{"formula": "Y6In2C (yttrium indium carbide)", "sg": "Fm-3m", "xc": "PBEsol", "volume per atom [Å^3/atom]": 25.2}
{"formula": "Ag6GeO4(SO4)", "sg": "I41/amd", "xc": "r²SCAN", "intraband plasma frequency [eV]": 0.24, "r.m.s. Fermi speed [×10⁵ m/s]": 1.38, "minimum plasma frequency [eV]": 0.24, "maximum plasma frequency [eV]": 0.25}
{"formula": "Ni-Ga-Al-Tl compound Ni6Ga4AlTl", "sg": "I4/mmm", "xc": "HSE06", "single-crystal elastic constant C33 [GPa]": 229.5, "single-crystal elastic constant C44 [GPa]": 64.09, "VRH Poisson's ratio": 0.342, "isotropic aggregate VP [km/s]": 4.968, "vt (polycrystal) [km/s]": 2.435, "Debye characteristic temperature from elastic data [K]": 349.3}
{"formula": "Hg2Cd2ZnTe5", "sg": "I-4m2", "xc": "derived from AMSET without the carriers' screening of phonons (r²SCAN's bands fitted to HSE06's, with spin-orbit coupling), and from the phonons' Boltzmann equation (r²SCAN+rVV10)", "dimensionless figure of merit at 600 K, optimised over electron concentration, with the phonon thermal conductivity scaled from 300 K": 0.54}
{"formula": "C6H5O4N3", "sg": "P21/c", "xc": "r²SCAN+rVV10", "calculated VBM–CBM gap [eV]": 1.99}
{"formula": "Ni3RhZn", "sg": "P21/m", "xc": "r²SCAN + spin-orbit coupling", "MAE [meV per magnetic atom]": 0.029, "magnetic hardness parameter κ": 1.39, "theoretical maximum energy product [kJ/m³]": 42, "spin-only saturation magnetization μ₀M_s [T]": 0.46}
{"formula": "Mg2NbBO6", "sg": "Pnma", "xc": "r²SCAN", "abs(CQ) for Nb [MHz]": 76.1, "highest NQR transition frequency for Nb [MHz]": 12.1, "Vzz(B) [×10²¹ V/m²]": -0.65, "B quadrupolar asymmetry parameter ηQ": 0.96, "abs(CQ) for B [MHz]": 0.641, "highest NQR transition frequency for B [MHz]": 0.366}
{"formula": "La-Cu-Zn compound LaCuZn", "sg": "C2/m", "xc": "r²SCAN", "volume-normalized absorption cross section of a small nanosphere in water (400–700 nm) [μm²/μm³]": 21, "volume-normalized absorption cross section of a small nanosphere in water (700–1350 nm) [μm²/μm³]": 4.7}